Calculated properties

InRh₂V₂ in I4/mmm, no. 139 / HSE06 / volume of the unit cell (Z = 2) 146.0 Å³ / volume per atom 14.60 Å³
ordered Mg₀.₂₅Cd₀.₇₅Se₀.₂₅S₀.₇₅ in R3m, no. 160 / PBEsol / volume of the unit cell (hexagonal axes, 24 atoms) 600.9 Å³
ZnGeN2 in I-42d / PET-OMat-S (machine-learned potential) / volume of the unit cell (Z = 4) 187.5 Å³
SrPdZnSi2 in I-4m2 / PET-OMat-S (machine-learned potential) / volume of the unit cell (Z = 2) 187.9 Å³ / volume per atom 18.79 Å³